Calculated properties

crystal & symmetry & case & method & remark & result \\
\hline
TiAu$_2$ & I4/mmm, no. 139 & - & PBEsol & without LO-TO splitting & top optical phonon 228 cm⁻¹ \\
NaTl$_3$Th$_2$Te$_6$ & C2/m, no. 12 & - & r2SCAN+rVV10 & - & energy above hull 3 meV/atom; cohesive energy 4.02 eV/atom; density 7.16 g/cm³; formation energy with spin-orbit coupling -0.995 eV/atom \\
Cd$_3$PCl$_3$ & Pm, no. 6 & - & vdW-DF3-opt2 & - & energy of formation -0.78 eV per atom \\
wurtzite CdO & - & - & r2SCAN & - & electrons per atom (filled shells, Cd 4d) 9.9; band centre from the valence band top (filled shells, Cd 4d) -6.50 eV; electrons per atom (filled shells, O 2p) 5.3; band centre from the valence band top (filled shells, O 2p) -1.97 eV \\
Co$_6$ZnGaSn$_4$ & P6/mmm, no. 191 & - & PET-OMat-S (machine-learned potential) & - & bulk modulus 114 GPa \\
Ba2Pt2Ge & C2/c & - & r2SCAN & - & states at Fermi level with spin-orbit coupling 0.39 per eV per atom \\
BaRh(PO$_4$)$_2$ & C2/m, no. 12 & absolute temperature 600 K & r2SCAN & - & lattice thermal conductivity within one 100 nm grain (a) 1.2 W/(m K); lattice thermal conductivity within one 100 nm grain (b) 1.8 W/(m K); lattice thermal conductivity within one 100 nm grain (c) 0.74 W/(m K) \\
Fe$_2$Pd$_3$ & Cmcm, no. 63 & - & r2SCAN & - & site moments (Fe) 3.42 μB \\
Dy3BeCrS7 & P63 & at 300 K & r2SCAN & - & cubic forces at classical thermal displacements percent of harmonic 17; four phonon percent of heat carrying phonons scattering 5; tunnelling percent of conductivity 11 \\
Hf$_3$TiRh$_4$As$_4$ & P-43m, no. 215 & - & PBEsol & - & volume 17.7 Å³ per atom \\
MgCdSSe & Pmm2, no. 25 & at 1 GPa & r2SCAN & - & lowest optical phonon at the zone centre (negative if imaginary) 64.81 cm⁻¹; mean lattice thermal conductivity at 300 K 9.316 W/(m K); mean lattice thermal conductivity at 300 K with a single isotope of each element 9.669 W/(m K) \\
BaPdO$_3$ & R-3m, no. 166 & - & r2SCAN & - & energy above hull 57 meV/atom; cohesive energy 4.54 eV/atom; density 6.71 g/cm³ \\
Pt5Pd3 & R-3m & - & HSE06 & - & calculated band gap 0.00 eV \\
Fe4O4(AsO4)3 & P-43m & - & r2SCAN+U & - & density 2.48 g/cm³ \\
KAlTe$_2$ & Cccm, no. 66 & - & r2SCAN & - & calculated smallest direct gap 2.260 eV \\
CaBi$_2$F$_{11}$ & Ibam, no. 72 & - & r2SCAN & - & volume 15.8 Å³ per atom \\